Simulation summary

When MgSbTe2Cl (C2/m) is calculated with r²SCAN, the hole mass (harmonic mean over directions) is 0.450 m_e, the shear modulus (Hill average) is 14.62 GPa, the Young's modulus (Hill average) is 36.03 GPa, the Poisson's ratio (Hill average) is 0.232 and the longitudinal speed of sound in a polycrystal is 3.003 km/s.

We ran HSE06 + spin-orbit coupling on electron transport in bismuth(V) fluoride (I4/m) and found that its Seebeck coefficient at 600 K (doping 1e+18 per cm³) is -577 μV/K, its Seebeck coefficient at 600 K (doping 1e+19 per cm³) is -380 μV/K, its Seebeck coefficient at 600 K (doping 1e+20 per cm³) is -192 μV/K and its Seebeck coefficient at 600 K (doping 1e+21 per cm³) is -62 μV/K.